First-principles data

According to HSEsol, orthorhombic Ti2Ir2RhPt3 [Fmmm] has a cell volume V of 450.0 Å³ and a number of formula units Z of 4.
At the PET-MAD-S 1.6 (machine-learned potential) level, monoclinic Sc4InN5 [C2/m] shows a cell volume V of 231.2 Å³ and a number of formula units Z of 2.
According to r2SCAN-L, monoclinic ZnZr4N5 [P2/m] has a cell volume V of 279.4 Å³, a number of atoms in the cell of 20 and a volume per atom of 13.97 Å³.
At the DFT (PBEsol) level, hexagonal calcium carbodiimide [P63/mmc] shows a cell volume V (8 atoms) of 114.6 Å³.
According to optPBE-vdW, KLa2FeO6 [R-3] has a cell volume V (hexagonal axes, Z = 3) of 438.1 Å³.
According to vdW-DF2, monoclinic Cu2HgSnS3Se [Cm] has a cell volume V of 402.9 Å³ and a number of atoms in the cell of 16.
At the DFT (PBEsol) level, monoclinic KNaTl2Cl4 [P2/m] shows a cell volume V of 232.3 Å³ and a number of atoms in the cell of 8.
At the GFN1-xTB (tight binding) level, orthorhombic Ga2Al2P3As [Amm2] shows a cell volume V of 352.5 Å³ and a number of atoms in the cell of 16.